r2SCAN+U predicts that CuTcO4Br (C2/m) has an occupation n_3d per Cu atom of 9.5, a band center ε_3d − E$_{VBM}$ of occupied Cu states of -2.36 eV, an occupation n_4d per Tc atom of 4.2, a band center ε_4d − E$_{VBM}$ of occupied Tc states of -5.90 eV, an occupation n_2p per O atom of 4.7 and a band center ε_2p − E$_{VBM}$ of occupied O states of -3.70 eV.
DFT-r2SCAN predicts that CaRh$_{2}$Si$_{2}$ (I4/mmm, No. 139) has an occupation n_4d per Rh atom of 8.5, a centre of gravity of the occupied Rh 4d states with respect to the Fermi energy of -3.36 eV, an occupation n_3p per Si atom of 3.0 and a centre of gravity of the occupied Si 3p states with respect to the Fermi energy of -3.82 eV.
DFT-r2SCAN predicts that MgAl$_{2}$O$_{4}$ (P3m1, No. 156) has an occupation n_3p per Al atom of 0.7, a band center ε_3p − E$_{VBM}$ of occupied Al states of -3.56 eV, an occupation n_2p per O atom of 5.3 and a band center ε_2p − E$_{VBM}$ of occupied O states of -2.42 eV.
r2SCAN+rVV10 gives MgPTe$_{3}$ (C2/m, No. 12) an occupation n_3p per P atom of 3.2, a band center ε_3p − E$_{VBM}$ of occupied P states of -5.75 eV, an occupation n_5s per Te atom of 1.9, a band center ε_5s − E$_{VBM}$ of occupied Te states of -10.57 eV, an occupation n_5p per Te atom of 4.5 and a band center ε_5p − E$_{VBM}$ of occupied Te states of -2.14 eV.
r2SCAN+rVV10 gives GdOBr (P4/nmm, No. 129) an occupation n_4p per Br atom of 5.4 and a band center ε_4p − E$_{VBM}$ of occupied Br states of -1.48 eV.
DFT-r2SCAN gives ScNiPt$_{4}$Ga$_{2}$ (P4/mmm, No. 123) an occupation n_3d per Sc atom of 1.9, a centre of gravity of the occupied Sc 3d states with respect to the Fermi energy of -3.85 eV, an occupation n_3d per Ni atom of 8.9, a centre of gravity of the occupied Ni 3d states with respect to the Fermi energy of -1.65 eV, an occupation n_5d per Pt atom of 9.0 and a centre of gravity of the occupied Pt 5d states with respect to the Fermi energy of -4.21 eV.
DFT-r2SCAN predicts that AgTeO$_{2}$(NO$_{3}$) (Pbcn, No. 60) has an occupation n_4d per Ag atom of 9.9, a band center ε_4d − E$_{VBM}$ of occupied Ag states of -1.11 eV, an occupation n_2p per N atom of 1.8, a band center ε_2p − E$_{VBM}$ of occupied N states of -8.40 eV, an occupation n_5s per Te atom of 1.5 and a band center ε_5s − E$_{VBM}$ of occupied Te states of -9.21 eV.
DFT-r2SCAN predicts that Lu$_{5}$Co$_{4}$Si$_{14}$ (P2$_{1}$/c, No. 14) has an occupation n_5d per Lu atom of 2.5, a centre of gravity of the occupied Lu 5d states with respect to the Fermi energy of -3.34 eV, an occupation n_4f per Lu atom of 14, a centre of gravity of the occupied Lu 4f states with respect to the Fermi energy of -4.62 eV, an occupation n_3d per Co atom of 8.0 and a centre of gravity of the occupied Co 3d states with respect to the Fermi energy of -2.30 eV.
DFT-r2SCAN predicts that BaSr3Mg2 (P4/mmm) has an occupation n_5p per Ba atom of 6.0 and a centre of gravity of the occupied Ba 5p states with respect to the Fermi energy of -14.73 eV.
DFT-r2SCAN gives LiCaSi$_{2}$ (Pnma, No. 62) an occupation n_3p per Si atom of 3.4 and a centre of gravity of the occupied Si 3p states with respect to the Fermi energy of -2.69 eV.
DFT-r2SCAN predicts that CaZrGeO$_{5}$ (C2/c, No. 15) has an occupation n_4d per Zr atom of 1.7, a band center ε_4d − E$_{VBM}$ of occupied Zr states of -2.77 eV, an occupation n_4s per Ge atom of 0.5, a band center ε_4s − E$_{VBM}$ of occupied Ge states of -6.62 eV, an occupation n_4p per Ge atom of 1.0 and a band center ε_4p − E$_{VBM}$ of occupied Ge states of -3.82 eV.
DFT-r2SCAN predicts that Ni$_{8}$Ru (I4/mmm, No. 139) has an occupation n_3d per Ni atom of 8.8, a centre of gravity of the occupied Ni 3d states with respect to the Fermi energy of -2.38 eV, an occupation n_4d per Ru atom of 7.4 and a centre of gravity of the occupied Ru 4d states with respect to the Fermi energy of -3.28 eV.
r2SCAN+rVV10 predicts that In$_{5}$I$_{5}$Br (C2/m, No. 12) has an occupation n_5s per In atom of 1.8, a centre of gravity of the occupied In 5s states with respect to the Fermi energy of -3.40 eV, an occupation n_5p per In atom of 1.1, an occupation n_5p per I atom of 5.2, a centre of gravity of the occupied I 5p states with respect to the Fermi energy of -2.81 eV and an occupation n_4p per Br atom of 5.3.
DFT-r2SCAN predicts that MoFe$_{2}$ZnN (P4/mmm, No. 123) has an occupation n_4d per Mo atom of 5.5, a centre of gravity of the occupied Mo 4d states with respect to the Fermi energy of -2.83 eV, an occupation n_3d per Fe atom of 6.7, a centre of gravity of the occupied Fe 3d states with respect to the Fermi energy of -2.95 eV, an occupation n_3d per Zn atom of 9.9 and a centre of gravity of the occupied Zn 3d states with respect to the Fermi energy of -7.45 eV.
DFT-r2SCAN predicts that K$_{2}$MnRh$_{2}$S$_{6}$ (C2/m, No. 12) has an occupation n_3p per K atom of 6.0, a band center ε_3p − E$_{VBM}$ of occupied K states of -14.08 eV, an occupation n_3d per Mn atom of 5.2, a band center ε_3d − E$_{VBM}$ of occupied Mn states of -3.30 eV, an occupation n_4d per Rh atom of 7.8 and a band center ε_4d − E$_{VBM}$ of occupied Rh states of -2.25 eV.
DFT-r2SCAN gives HfAuIn (I4/mmm, No. 139) an occupation n_5d per Hf atom of 3.0, a centre of gravity of the occupied Hf 5d states with respect to the Fermi energy of -2.12 eV, an occupation n_5d per Au atom of 9.5, a centre of gravity of the occupied Au 5d states with respect to the Fermi energy of -5.40 eV, an occupation n_5s per In atom of 1.2 and a centre of gravity of the occupied In 5s states with respect to the Fermi energy of -5.59 eV.
DFT-r2SCAN predicts that Y$_{2}$IrSn$_{4}$ (Amm2, No. 38) has an occupation n_4d per Y atom of 2.1, a centre of gravity of the occupied Y 4d states with respect to the Fermi energy of -2.32 eV, an occupation n_5d per Ir atom of 8.2, a centre of gravity of the occupied Ir 5d states with respect to the Fermi energy of -2.98 eV, an occupation n_5s per Sn atom of 1.4 and a centre of gravity of the occupied Sn 5s states with respect to the Fermi energy of -7.79 eV.
DFT-r2SCAN gives Mn$_{2}$Si (I4/mmm, No. 139) an occupation n_3d per Mn atom of 5.9, a centre of gravity of the occupied Mn 3d states with respect to the Fermi energy of -2.96 eV, an occupation n_3p per Si atom of 3.0 and a centre of gravity of the occupied Si 3p states with respect to the Fermi energy of -5.55 eV.
r2SCAN+U gives Be3Mn4Si3O12Se (P-43n) an occupation n_4p per Se atom of 5.1 and a band center ε_4p − E$_{VBM}$ of occupied Se states of -1.42 eV.
DFT-r2SCAN gives Mg$_{6}$PdCu$_{2}$ (Immm, No. 71) an occupation n_4d per Pd atom of 9.7, a centre of gravity of the occupied Pd 4d states with respect to the Fermi energy of -3.10 eV, an occupation n_3d per Cu atom of 9.9 and a centre of gravity of the occupied Cu 3d states with respect to the Fermi energy of -3.34 eV.
DFT-r2SCAN predicts that CuMg$_{7}$O$_{8}$ (P4/mmm, No. 123) has an occupation n_3d per Cu atom of 9.3, a centre of gravity of the occupied Cu 3d states with respect to the Fermi energy of -2.81 eV, an occupation n_2p per O atom of 5.5 and a centre of gravity of the occupied O 2p states with respect to the Fermi energy of -4.08 eV.
DFT-r2SCAN gives LiIrTeO$_{6}$ (P-31c, No. 163) an occupation n_5d per Ir atom of 6.3, a centre of gravity of the occupied Ir 5d states with respect to the Fermi energy of -4.43 eV, an occupation n_5s per Te atom of 0.8, a centre of gravity of the occupied Te 5s states with respect to the Fermi energy of -10.35 eV, an occupation n_5p per Te atom of 1.3 and a centre of gravity of the occupied Te 5p states with respect to the Fermi energy of -6.64 eV.
DFT-r2SCAN gives KTl$_{3}$Zn$_{2}$F$_{8}$ (P-3m1, No. 164) an occupation n_3p per K atom of 6.0, a band center ε_3p − E$_{VBM}$ of occupied K states of -10.22 eV, an occupation n_6s per Tl atom of 1.9, a band center ε_6s − E$_{VBM}$ of occupied Tl states of -1.93 eV, an occupation n_6p per Tl atom of 0.4 and a band center ε_6p − E$_{VBM}$ of occupied Tl states of -2.36 eV.
DFT-r2SCAN gives Ti8InBi2 (C2/m) an occupation n_3d per Ti atom of 3.0, a centre of gravity of the occupied Ti 3d states with respect to the Fermi energy of -1.25 eV, an occupation n_5s per In atom of 1.2, a centre of gravity of the occupied In 5s states with respect to the Fermi energy of -6.24 eV, an occupation n_5p per In atom of 2.7 and a centre of gravity of the occupied In 5p states with respect to the Fermi energy of -2.44 eV.